AM05 gives O6Pb2TaZr (space group Fm-3m, #225) a unit cell volume (Z = 4) of 550.5 Å³. rigid-ion Morse (force field) predicts that pyrite-type germanium oxide has a unit cell volume (Z = 4) of 107.1 Å³.